Computed values

We ran r2SCAN+rVV10 on trigonal Ge2Sb2Te5 and found that its plasmonic quality −ε1/ε2 at 633 nm is 0.10, its sunlight absorbed by an opaque piece is 33 %, its daylight through a 10 nm film is 9 %, its width of hyperbolic range is 0.00 eV and its mean interband ε2 from 800 to 2500 nm is 39. When BaCuBi (space group P-6m2, #187) is calculated with r2SCAN+rVV10, the plasmonic quality −ε1/ε2 at 633 nm is 0.01, the sunlight absorbed by an opaque piece is 57 %, the daylight through a 10 nm film is 35 %, the width of hyperbolic range is 0.00 eV and the mean interband ε2 from 800 to 2500 nm is 4.9.